Computed values

Calculations on La3MoO6(BO3) (P63) with r2SCAN+rVV10 yield a pressure coefficient of the mean refractive index of 3.45 10⁻³ per GPa, a maximum stress-optic coefficient of 3 per TPa, a maximum acousto-optic figure of merit M2 for longitudinal waves of 1.50 10⁻¹⁵ s³/kg and a maximum n⁷p²/(ρv) for Brillouin scattering of 94.7 10⁻⁹ m² s/kg.